Simulation summary

According to DFT-r2SCAN, tetragonal LaPdIn5 (P4/mmm) has an average atomic basin volume of lanthanum from Bader analysis of 23.1 Å³, an average atomic basin volume of palladium from Bader analysis of 21.9 Å³ and an average atomic basin volume of indium from Bader analysis of 25.6 Å³.
At the r2SCAN + spin-orbit coupling level, cubic antiperovskite Sr3BiN shows a VB spin splitting of 0.00 meV, a valence-band spin-splitting constant of 0.00 eV Å, a conduction band spin-splitting energy of 0.00 meV and a linear spin-splitting coefficient of the conduction band of 0.00 eV Å.
According to DFT-r2SCAN, cubic ordered W0.5Mo0.5 (Fd-3m) has a real relative permittivity (n² − k²) at 633 nm of 0.42 and an imaginary part of the dielectric constant at a wavelength of 633 nm of 29.
At the a fit to the RPA's screening (on r2SCAN's bands) level, orthorhombic Ba2Sr3(BO3)3Cl (Pnma) shows a reciprocal screening length of 1.37 Å⁻¹.
According to r2SCAN+U shifted to the HSE06 gap, tetragonal Sr8Cr3RuO16 (I422) has a computed offset of the absorption onset above the band gap of 0.19 eV, an E_onset (direct absorption, α = 10/μm) of 2.43 eV, a direct optical absorption coefficient α at λ = 589 nm of 2.0 per μm and an ideal solar cell efficiency for a 0.5 μm thick absorber with direct absorption only of 16.7 %.
According to r2SCAN + spin-orbit coupling, holes in the valence band of tetragonal YAgTe2 (P-421m) (remark: The undoped crystal's own electrons and holes change the coefficient by 10 μV/K or more up to 10¹⁸ per cm³ at 900 K, and the second set's often at heavier doping and lower temperature too. Those values hang on the gap, and on giving electrons and holes the same relaxation time. r2SCAN usually makes a gap too narrow. HSE06 gives these bands a gap of 1.38 eV) has a Seebeck coefficient at 900 K and a carrier concentration of 1e+18 cm⁻³ of 610 uV/K, a Seebeck coefficient at 900 K and a carrier concentration of 1e+19 cm⁻³ of 431 uV/K, a Seebeck coefficient at 900 K and a carrier concentration of 1e+20 cm⁻³ of 245 uV/K and a Seebeck coefficient at 900 K and a carrier concentration of 1e+21 cm⁻³ of 113 uV/K.
At the DFT-r2SCAN level, cubic Li2PtH6 (Fm-3m) shows a bulk modulus K of 33 GPa.
At the r2SCAN with HSE06 band edges level, Al on Ge's site in CaGeO3 (P-1) (site 2i at 0.48 0.44 0.81) (remark: further charges may be stable) shows a zero-phonon energy for electron capture at a centre of charge 0 of 3.90 eV, a lattice relaxation energy for electron capture by the 0 charge state of 1.36 eV, an average vibrational quantum for electron capture by a centre of charge 0 of 56 meV, a lower-bound Huang-Rhys factor for capture of an electron by the defect with charge 0 of 24.5, a classical ΔEb for nonradiative electron capture at charge 0 of 1.18 eV and a free-to-bound emission peak (radiative electron capture, initial q = 0) of 2.54 eV.
At the r2SCAN+rVV10 level, monoclinic Bi5Se5S2 (C2/m) shows a bulk modulus K of 40 GPa.
According to SevenNet-l3i5+D3(BJ) (machine-learned potential), BiSbOS2 (P4/nmm) (+1.5% biaxial strain in the (001) plane) has a lowest zone-center optical phonon frequency (negative if imaginary) of -90.74 cm⁻¹.
According to DFT-r2SCAN, orthorhombic ScCo2Zn (Cmcm) has a shear modulus G of 41.3 GPa, a modulus of elasticity in tension of 110 GPa, a Poisson ratio of 0.34, a calculated density of 6.88 g/cc, a bulk modulus (K) of 110 GPa and a universal anisotropy index A^U of 1.8.
According to DFT-r2SCAN, an Ag(Ti) center in trigonal TiNb3C2As2 (P3m1) (1 in 4) has a unit-cell edge length a of 3.310 Å, a cell length c of 12.03 Å, a ⟨d⟩ from the doped site to its 3 NNs of 2.366 Å and a relative change in volume per atom of 1.405 %.
According to rVV10, a Sb(S) center (site 1 of 4) in 6R-TaS2 (1 in 16) (remark: doubtful: the cells may differ in a second way, such as a distortion that only some of them made, so their differences needn't come from the stated change) has a substitutional energy of 2.20 eV.
At the DFT-r2SCAN level, monoclinic RbNb2PS10 (Pc) shows an effective hole mass along a direction 10° from the a axis of 1.6 m_0, a mh at 10° to the (001) plane normal of 2.8 m_0 and a hole effective mass along the b axis of 24 m_0.
At the DFT-r2SCAN level, orthorhombic AuF4 (Fdd2) shows an electron effective mass of 8.20 m_0.
At the DFT-r2SCAN level, rhombohedral Mg2Co3P (R-3m) shows a magnitude of e²qQ/h at the Co site of 34.7 MHz, a highest Co NQR frequency of 7.39 MHz, a phosphorus electric field gradient (Vzz) of -3.16 ×10²¹ V/m² and an electric field gradient asymmetry η at the phosphorus nucleus of 0.00.